DFT results

tetragonal GaZn₃La (I4mm) by WC → unit-cell volume 186.7 Å³, number of atoms in the cell 10
Ti2N (R-3m) by DFT-PBEsol → cell volume V (hexagonal axes, 9 atoms) 109.6 Å³